Calculated properties

- AsNV3 (Cmcm, No. 63): r2SCAN+rVV10 conventional cell volume 240.0 Å³, number of formula units Z 4
- Ca2SnI6 (P-31m): r2SCAN+rVV10 unit-cell volume (Z = 1) 364.1 Å³, volume per atom 40.45 Å³
- rock-salt LuS (Fm-3m): DFT-r2SCAN unit cell volume 154.0 Å³, number of formula units Z 4
- AcHfO5Sc (Fdd2, No. 43): DFT-r2SCAN unit cell volume (Z = 16) 1796 Å³, volume per atom 14.03 Å³
- Y-124 (Cmmm, No. 65): optB86b-vdW unit-cell volume (Z = 2) 402.9 Å³
- Cd3S4Sn (Cmmm, No. 65): DFT-PBEsol cell volume 330.6 Å³, number of atoms in the cell 16, volume per atom 20.67 Å³
- CoNi2Si6 (P-3m1, No. 164): PET-OMat-S (machine-learned potential) cell volume V (9 atoms) 117.5 Å³, volume per atom 13.05 Å³
- CsCl-type iron monoaluminide: DFT-PBEsol cell volume V 23.04 Å³, number of formula units Z 1
- MoN2Ta (P-6m2, No. 187): r2SCAN+SOC volume of the unit cell (8 atoms) 82.86 Å³
- In2Sr (P6_3/mmc, No. 194): DFT-r2SCAN cell volume 178.7 Å³, number of atoms in the cell 6
- InGaAsSb (P3m1): MACE-MPA-0 (machine-learned potential) unit cell volume (4 atoms) 120.7 Å³
- AgCo3Sn3 (Cm, No. 8): DFT-PBEsol cell volume 231.2 Å³, number of formula units Z 2
- MoNW (P2/m, No. 10): PET-OMAD-S (machine-learned potential) volume of the unit cell (6 atoms) 70.47 Å³
- V2Ga3 (P-1): r2SCAN-L unit cell volume (5 atoms) 71.96 Å³
- Ge3Ta2Zr (P-3m1, No. 164): MACE-MPA-0 (machine-learned potential) unit cell volume (Z = 1) 111.7 Å³
- AlB4Cr3 (Pmmm, No. 47): PET-OMat-S (machine-learned potential) unit cell volume 69.78 Å³, number of atoms in the cell 8